Calculations on LaYRu2Co2B4 (space group C222) with hybrid DFT (HSE06) yield a formation energy from the elements of -0.47 eV/atom.
Calculations on ScHf3N2S2 (space group P3m1) with rev-vdW-DF2 yield a formation energy from the elements of -1.91 eV/atom.
With DFT (r2SCAN), we obtain for CaPdGa3 (space group Cmcm) a formation energy from the elements of -0.65 eV/atom.
Calculations on CaTi2N3 (space group Immm) with MACE-MPA-0 (machine-learned potential) yield a formation energy from the elements of -1.56 eV/atom.
With r²SCAN+rVV10, we obtain for BaSr2In2Sb4 (space group C2/m) a formation energy from the elements of -0.85 eV/atom.
Calculations on C16H18O6 (space group P-1) with r²SCAN+rVV10 yield a formation energy from the elements of -0.35 eV/atom.
Calculations on kagome FeSn (space group P6/mmm) with DFT (r2SCAN) yield a formation energy from the elements of 0.07 eV/atom.
With DFT (r2SCAN), we obtain for Mg2In2Sn3 (space group Cmmm) a formation energy from the elements of 0.03 eV/atom.
Calculations on LaZnSn2 (space group P4/nmm) with hybrid DFT (HSE06) yield a formation energy from the elements of -0.57 eV/atom.
With DFT (r2SCAN), we obtain for La(SeO3)F (space group P-1) a formation energy from the elements of -2.54 eV/atom.
With DFT (r2SCAN), we obtain for SrTa3Au (space group Pmma) a formation energy from the elements of -0.28 eV/atom.
Calculations on SC16 gallium arsenide with DFT-LDA (remark: doubtful: it includes the strain energy of another functional's geometry) yield a formation energy from the elements of -0.19 eV/atom. Experimentally, GaAs (zincblende, F-43m) has a formation enthalpy of -74 kJ/mol, or -0.383 eV/atom.
With DFT (r2SCAN), we obtain for Nd4HgS2 (space group Cmcm) a formation energy from the elements of -1.51 eV/atom.
Calculations on Mg4YSe5 (space group I4/mmm) with DFT (PBEsol) yield a formation energy from the elements of -1.34 eV/atom.
With vdW-DF2, we obtain for YRh3B2 (space group P6/mmm) a formation energy from the elements of -0.64 eV/atom.
Calculations on charge-disproportionated calcium ferrate(IV) with DFT (r2SCAN) yield a formation energy from the elements of -2.27 eV/atom.
Calculations on TmYMn2C2 (space group P-4m2) with DFT (r2SCAN) yield a formation energy from the elements of -0.36 eV/atom.
Calculations on YMn2Co (space group P2/c) with DFT (r2SCAN) yield a formation energy from the elements of -0.07 eV/atom.
Calculations on TaOsTe4 (space group Pmn21) with r²SCAN+rVV10 yield a formation energy from the elements of -0.28 eV/atom.
With MACE-MPA-0+D3(BJ) (machine-learned potential), we obtain for LaSiTe3 (space group P-31m) a formation energy from the elements of -0.75 eV/atom.
With r²SCAN+rVV10, we obtain for Mn5PtAs2 (space group P4/nmm) a formation energy from the elements of -0.46 eV/atom.
Calculations on Mg2ZnF6 (space group Cmmm) with DFT (r2SCAN) yield a formation energy from the elements of -3.42 eV/atom.
Calculations on Rb2CaThO4 (space group P2/m) with DFT (r2SCAN) yield a formation energy from the elements of -2.84 eV/atom.
Calculations on Sr4SbAsI2 (space group P2/m) with r²SCAN+rVV10 yield a formation energy from the elements of -1.63 eV/atom.